When C₁₂H₂₁NO₂ in P-1 is calculated with r2SCAN+rVV10, the conventional cell volume (72 atoms) is 559.4 Å³ and the volume per atom is 7.770 Å³.
When KBOC in R3m is calculated with r2SCAN+rVV10, the conventional cell volume (hexagonal axes, 60 atoms) is 765.0 Å³ and the volume per atom is 12.75 Å³.
We ran HSE12 on YPd₂Al in P6₃/mmc and found that its conventional cell volume is 150.0 Å³ and its number of formula units Z is 2.
We ran hybrid DFT (HSE06) on zirconium pyrophosphate in Pnnm and found that its conventional cell volume is 311.9 Å³ and its number of formula units Z is 2.
When CaSnSeS in I-4m2 is calculated with DFT (r2SCAN), the conventional cell volume is 406.7 Å³, the number of formula units Z is 4 and the volume per atom is 25.42 Å³.
When In₂Ga₃As₃Bi₂ in R3m is calculated with PET-MAD-S 1.6 (machine-learned potential), the conventional cell volume (hexagonal axes) is 859.1 Å³ and the number of formula units Z is 3.
We ran DFT (PBE) on zinc-blende cadmium selenide in F-43m and found that its conventional cell volume (Z = 4) is 237.8 Å³.
We ran vdW-DF2 on YRh₂AlGa in Fmm2 and found that its conventional cell volume is 382.9 Å³, its number of formula units Z is 4 and its volume per atom is 19.15 Å³.
We ran DFT (PBEsol) on Mg₁₀GeBi in C2 and found that its conventional cell volume (24 atoms) is 540.8 Å³ and its volume per atom is 22.53 Å³.
We ran N12 on CsKPdH₂ in R3m and found that its conventional cell volume (hexagonal axes, Z = 3) is 440.4 Å³.
When SnGeSi₄N₈ in Pm is calculated with GFN1-xTB (tight binding), the conventional cell volume is 166.1 Å³ and the number of formula units Z is 1.
We ran DFT (r2SCAN) on MgZn₂Se₂Te in Cmc2₁ and found that its conventional cell volume is 619.9 Å³, its number of formula units Z is 4 and its volume per atom is 25.83 Å³.
When Na₂LiLu₃S₆ in C2/m is calculated with DFT (r2SCAN), the conventional cell volume (24 atoms) is 502.6 Å³ and the volume per atom is 20.94 Å³.
We ran DFT (r2SCAN) on BaRhZn₂ in Cmcm and found that its conventional cell volume (Z = 4) is 365.0 Å³.
When CrMnFe in I4mm is calculated with DFT (r2SCAN), the conventional cell volume is 75.84 Å³, the number of atoms in the cell is 6 and the volume per atom is 12.64 Å³.
We ran DFT (PBE) on FeSi-type manganese monosilicide and found that its conventional cell volume is 92.17 Å³, its number of formula units Z is 4 and its volume per atom is 11.52 Å³.
We ran DFT (r2SCAN) on MgNb in P-1 and found that its conventional cell volume (48 atoms) is 974.4 Å³ and its volume per atom is 20.30 Å³.
When Mg₃GaN in Pm-3m is calculated with PET-OMAD-S (machine-learned potential), the conventional cell volume (5 atoms) is 78.08 Å³.
When CsLiWO4 in I-4 is calculated with DFT-LDA, the conventional cell volume (14 atoms) is 266.4 Å³.
We ran DFT (r2SCAN) on Ag₂Fe₂SeTe₃ in C2 (remark: not the ground state) and found that its conventional cell volume is 454.7 Å³, its number of formula units Z is 2 and its volume per atom is 28.42 Å³.
We ran DFT (PBEsol) on Cs₂CdAsH in P2₁/m and found that its conventional cell volume (10 atoms) is 332.1 Å³ and its volume per atom is 33.21 Å³.
We ran DFT (PBE) on Ta3Pt in Pm-3n and found that its conventional cell volume is 139.9 Å³, its number of formula units Z is 2 and its volume per atom is 17.49 Å³.
When CsErSiS₄ in P2₁2₁2₁ is calculated with r2SCAN+rVV10, the conventional cell volume is 729.1 Å³ and the number of atoms in the cell is 28.
We ran DFT (PBEsol) on BaSrFe₄P₄ in Cmmm and found that its conventional cell volume is 332.4 Å³ and its number of atoms in the cell is 20.